Within r2SCAN, MnCa3N3 (P6_3/m) is found to have a main component V_zz of the EFG tensor at Ca of 5.15 ×10²¹ V/m², a Ca-site field-gradient asymmetry parameter of 0.27, a magnitude of e²qQ/h at the Ca site of 5.08 MHz, a highest pure quadrupole resonance frequency of calcium of 1.08 MHz, a main component V_zz of the EFG tensor at Mn of -2.05 ×10²¹ V/m² and a Mn-site field-gradient asymmetry parameter of 0.00.
Within r2SCAN+rVV10, CsSrSbSe4 (P21/m) is found to have a main component V_zz of the EFG tensor at Cs of 4.86 ×10²¹ V/m², a Cs-site field-gradient asymmetry parameter of 0.48, a magnitude of e²qQ/h at the Cs site of 0.403 MHz, a highest pure quadrupole resonance frequency of cesium of 0.084 MHz, a main component V_zz of the EFG tensor at Sr of 3.19 ×10²¹ V/m² and a Sr-site field-gradient asymmetry parameter of 0.92.
ZnPbCs2O4 (I-4) was studied in r2SCAN, where its main component V_zz of the EFG tensor at O equals 12.6 ×10²¹ V/m², its O-site field-gradient asymmetry parameter equals 0.20, its magnitude of e²qQ/h at the O site equals 7.82 MHz and its highest pure quadrupole resonance frequency of oxygen equals 2.33 MHz.
Within r2SCAN+rVV10, ScK2CsCl6 (R3) is found to have a main component V_zz of the EFG tensor at Cs of 4.70 ×10²¹ V/m², a Cs-site field-gradient asymmetry parameter of 0.00, a magnitude of e²qQ/h at the Cs site of 0.390 MHz, a highest pure quadrupole resonance frequency of cesium of 0.084 MHz, a main component V_zz of the EFG tensor at Sc of -0.155 ×10²¹ V/m² and a Sc-site field-gradient asymmetry parameter of 0.00.
Within r2SCAN+rVV10, Y2Tl3SbSe6 (C2/m) is found to have a main component V_zz of the EFG tensor at Y of 1.30 ×10²¹ V/m², an Y-site field-gradient asymmetry parameter of 0.13, a main component V_zz of the EFG tensor at Sb of -3.45 ×10²¹ V/m², a Sb-site field-gradient asymmetry parameter of 0.06, a magnitude of e²qQ/h at the Sb site of 45.3 MHz and a highest pure quadrupole resonance frequency of antimony of 13.6 MHz.
Within r2SCAN, Mg8Zr (I4/mmm) is found to have a main component V_zz of the EFG tensor at Zr of -6.63 ×10²¹ V/m², a Zr-site field-gradient asymmetry parameter of 0.00, a magnitude of e²qQ/h at the Zr site of 28.2 MHz and a highest pure quadrupole resonance frequency of zirconium of 8.46 MHz.
ScMg2Au4Zn (R-3m) was studied in r2SCAN, where its main component V_zz of the EFG tensor at Sc equals -0.83 ×10²¹ V/m², its Sc-site field-gradient asymmetry parameter equals 0.00, its magnitude of e²qQ/h at the Sc site equals 4.44 MHz, its highest pure quadrupole resonance frequency of scandium equals 0.951 MHz, its main component V_zz of the EFG tensor at Mg equals 0.48 ×10²¹ V/m² and its Mg-site field-gradient asymmetry parameter equals 0.00.
HfAgKTe3 (P2_1/m) was studied in r2SCAN+rVV10, where its main component V_zz of the EFG tensor at K equals -0.51 ×10²¹ V/m², its K-site field-gradient asymmetry parameter equals 0.98, its magnitude of e²qQ/h at the K site equals 0.738 MHz, its highest pure quadrupole resonance frequency of potassium equals 0.424 MHz, its main component V_zz of the EFG tensor at Ag equals -0.91 ×10²¹ V/m² and its Ag-site field-gradient asymmetry parameter equals 0.73.
Ga3PdCa2 (Fmmm) was studied in r2SCAN, where its main component V_zz of the EFG tensor at Pd equals 12.3 ×10²¹ V/m², its Pd-site field-gradient asymmetry parameter equals 0.00, its magnitude of e²qQ/h at the Pd site equals 196 MHz and its highest pure quadrupole resonance frequency of palladium equals 58.7 MHz.
C12H11NO7 (P-1) was studied in r2SCAN+rVV10, where its main component V_zz of the EFG tensor at N equals -2.58 ×10²¹ V/m², its N-site field-gradient asymmetry parameter equals 0.03, its magnitude of e²qQ/h at the N site equals 1.27 MHz and its highest pure quadrupole resonance frequency of nitrogen equals 0.964 MHz.
Within r2SCAN, PdThLiGe2 (I-4m2) is found to have a main component V_zz of the EFG tensor at Li of -0.04 ×10²¹ V/m², a Li-site field-gradient asymmetry parameter of 0.00, a magnitude of e²qQ/h at the Li site of 0.040 MHz, a highest pure quadrupole resonance frequency of lithium of 0.020 MHz, a main component V_zz of the EFG tensor at Th of 10.7 ×10²¹ V/m² and a Th-site field-gradient asymmetry parameter of 0.00.
Sc3SeS3 (I4132) was studied in r2SCAN, where its main component V_zz of the EFG tensor at Sc equals -2.24 ×10²¹ V/m², its Sc-site field-gradient asymmetry parameter equals 0.09, its magnitude of e²qQ/h at the Sc site equals 11.9 MHz, its highest pure quadrupole resonance frequency of scandium equals 2.55 MHz, its main component V_zz of the EFG tensor at Se equals 1.28 ×10²¹ V/m² and its Se-site field-gradient asymmetry parameter equals 0.00.
C14H16N2S4 (C2/c) was studied in r2SCAN+rVV10, where its main component V_zz of the EFG tensor at N equals -6.67 ×10²¹ V/m², its N-site field-gradient asymmetry parameter equals 0.49, its magnitude of e²qQ/h at the N site equals 3.30 MHz and its highest pure quadrupole resonance frequency of nitrogen equals 2.88 MHz.
TaSc2C3 (C2/m) was studied in r2SCAN, where its main component V_zz of the EFG tensor at Ta equals -3.68 ×10²¹ V/m², its Ta-site field-gradient asymmetry parameter equals 0.09, its magnitude of e²qQ/h at the Ta site equals 282 MHz and its highest pure quadrupole resonance frequency of tantalum equals 60.4 MHz.
Sn3NaK3Se8 (P4/nbm) was studied in r2SCAN+rVV10, where its main component V_zz of the EFG tensor at Na equals -0.44 ×10²¹ V/m², its Na-site field-gradient asymmetry parameter equals 0.00, its magnitude of e²qQ/h at the Na site equals 1.11 MHz and its highest pure quadrupole resonance frequency of sodium equals 0.555 MHz.
Within r2SCAN+U, Pu2KBr8 (P-1) is found to have a main component V_zz of the EFG tensor at K of -1.34 ×10²¹ V/m², a K-site field-gradient asymmetry parameter of 0.95, a magnitude of e²qQ/h at the K site of 1.95 MHz and a highest pure quadrupole resonance frequency of potassium of 1.11 MHz.